Computed values

zinc-blende AlN / r2SCAN / volume of the conventional unit cell (Z = 4): 83.31 Å³
Ba₂O₁₀P₂U (C2/m) / r2SCAN / volume of the conventional unit cell (Z = 2): 470.4 Å³
GaVO$_4$ (Cmcm, #63) / HSE06 / volume of the conventional unit cell: 276.5 Å³ / number of atoms in the cell: 24
YRuIrSi$_2$ (I-4m2, #119) / AM05 / volume of the conventional unit cell: 161.4 Å³ / number of formula units Z: 2 / volume per atom: 16.14 Å³
MgHgSe$_2$ (P6$_3$mc, #186) / PBE / volume of the conventional unit cell: 230.3 Å³ / number of formula units Z: 2
MgSiAs$_2$ (Pna2$_1$, #33) / PET-OMAD-S (machine-learned potential) / volume of the conventional unit cell: 375.6 Å³ / number of formula units Z: 4
Tl$_2$SrPbI$_6$ (C2/m, #12) / AM05 / volume of the conventional unit cell (20 atoms): 824.0 Å³
FeCoPtNi (R3m, #160) / PBE / volume of the conventional unit cell (hexagonal axes, Z = 3): 152.0 Å³